Simulation summary

- AgIrTeO6 (P-31c), at 300 K: DFT-r2SCAN phonon frequency below which 50% of the heat is carried for a grain size of 100 nm 61 cm⁻¹, phonon frequency below which 90% of the heat is carried for a grain size of 100 nm 167 cm⁻¹
- Ba2MnV2O8(OH) (P21/m), at 300 K: r2SCAN+U phonon frequency below which 50% of the heat is carried for a grain size of 100 nm 58 cm⁻¹, phonon frequency below which 90% of the heat is carried for a grain size of 100 nm 354 cm⁻¹